Simulation summary

Calculations on Nb₅Mo₄Mn (space group P4/mmm) with r²SCAN yield a shear modulus of 68.2 GPa, a Young's modulus of 183 GPa, a Poisson ratio of 0.34, a density of 9.11 g/cm³, a hydrostatic bulk modulus of 191 GPa and a universal anisotropy index of 0.87.
With r2SCAN + spin-orbit coupling, we obtain for Pt5InAs (space group P4/mmm) (remark: The undoped crystal's own electrons and holes change the coefficient by 10 μV/K or more up to 10²⁰ per cm³ at 300 K, up to 10²¹ at 600 K and up to 10²¹ at 900 K, and the second set's often at heavier doping and lower temperature too. Those values, of which some even have their sign reversed, hang on the overlap, and on giving electrons and holes the same relaxation time. r2SCAN can close a real gap. HSE06 gives these bands no gap) a undoped Seebeck coefficient (a, 300 K) of -2 μV/K, a undoped Seebeck coefficient (a, 600 K) of -2 μV/K, a undoped Seebeck coefficient (a, 900 K) of -3 μV/K, a undoped Seebeck coefficient (c, 300 K) of -4 μV/K, a undoped Seebeck coefficient (c, 600 K) of -9 μV/K and a undoped Seebeck coefficient (c, 900 K) of -16 μV/K.
Calculations on Ba₅Ga₄Te₄S₇ (space group Imm2) with r2SCAN+rVV10 yield an elastic constant (C44) of 9.7 GPa, an elastic constant (C55) of 21.0 GPa and an elastic constant (C66) of 30.4 GPa.
With r²SCAN, we obtain for monoclinic Ta₆S (at 600 K) a frequency below which heat is carried in 100 nm grains (50%) of 62 cm-1 and a frequency below which heat is carried in 100 nm grains (90%) of 172 cm-1.
Calculations on MgRh₂Ge₂ (space group I4/mmm) with r²SCAN yield an electrons per atom (filled shells, Rh 4d) of 8.5, a band centre from the Fermi level (filled shells, Rh 4d) of -3.10 eV, an electrons per atom (filled shells, Ge 4s) of 1.4, a band centre from the Fermi level (filled shells, Ge 4s) of -9.53 eV, an electrons per atom (filled shells, Ge 4p) of 3.0 and a band centre from the Fermi level (filled shells, Ge 4p) of -4.18 eV.
With r2SCAN with HSE06 band edges, we obtain for O vacancy in Mg2Ge3O8 (space group C2/m) (site 8j at 0.11 0.23 0.87) (remark: further charges may be stable) an emission width at 300 K (hole capture at charge 0) of 0.76 eV.
With r2SCAN+rVV10, we obtain for KFeSe₂ (space group C2/c) an energy above hull of 0.0 meV/atom, a cohesive energy of 3.72 eV/atom and a density of 3.88 g/cm³.
With HSE06 + spin-orbit coupling, we obtain for hole-type charge carriers in Rb₂PdI₂Br₄ (space group I4/mmm) a highest power factor over relaxation time (300 K) of 10 ×10¹⁰ W/(m K² s), a highest power factor over relaxation time (600 K) of 26 ×10¹⁰ W/(m K² s) and a highest power factor over relaxation time (900 K) of 39 ×10¹⁰ W/(m K² s).
Calculations on KSc(SeO₃)₂ (space group P6₃mc) with r²SCAN yield a hole mass (in the ab plane) of 4.2 m_e and a hole mass (along c) of 1.8 m_e.
Calculations on BaLaCuTe₃ (space group P2₁/m) with r2SCAN+rVV10 yield a highest phonon frequency of 170 cm-1, a highest longitudinal phonon frequency at gamma of 170 cm-1, a mean phonon frequency of 94 cm-1, a Debye temperature of the mean phonon frequency of 180 K, a widest phonon gap of 0 cm-1 and a zero point energy of 17.4 meV/atom.
With r²SCAN, we obtain for Sr2Ga2O5 (space group Pbca) an electron density of states mass of 0.37 m_e, an effective density of conduction states at 300 K of 5.6e+18 per cm³, a distance to the next conduction band of 1.32 eV, a hole mass of 5.9 m_e, a hole density of states mass of 8.2 m_e and an effective density of valence states at 300 K of 5.9e+20 per cm³.
Calculations on BaIrAl₂ (space group R3m) with r²SCAN yield a states at the Fermi level per eV per atom of its element (Ba 5d) of 0.41, a states at the Fermi level per eV per atom of its element (Ir 5d) of 0.33 and a states at the Fermi level per eV per atom of its element (Al 3p) of 0.36.
With r²SCAN, we obtain for the (100) surface of La₆Mg₂₃C (space group Fm-3m) (terminated by 4 Mg over 4 Mg and La) a work function of 3.44 eV.
With r²SCAN, we obtain for Mn2Pd5Al (space group Pbam) a volume of 14.7 Å³ per atom.
Calculations on HfPd₉Bi₂ (space group P4/mmm) with r²SCAN yield a plasma frequency of 3.25 eV, a rms Fermi velocity of 3.21 ×10⁵ m/s, a resistivity times mean free path of 16.8 ×10⁻¹⁶ Ω m², a lowest plasma frequency of 2.35 eV, a highest plasma frequency of 3.61 eV and a resistivity times mean free path along best axis of 13.6 ×10⁻¹⁶ Ω m².
With HSE, we obtain for a vacancy on the Cd sublattice in HgCd₃Se₄ (space group P-43m) a transition level above valence band (+4/+2) of 0.00 eV, a transition level below conduction band (+4/+2) of 1.06 eV, a transition level above valence band (+2/0) of 0.37 eV, a transition level below conduction band (+2/0) of 0.70 eV, a transition level above valence band (0/-2) of 0.73 eV and a transition level below conduction band (0/-2) of 0.34 eV.